FeP2TeO8 (#2); HSE06; max abs(m) in Fe atomic spheres: 3.33 Bohr magnetons